DFT results

Within r2SCAN, VP₂O₆F₂ in P3̄, #147 (remark: doubtful: it includes the strain energy of another functional's geometry) is found to have a ΔEf of -2.6 eV/atom.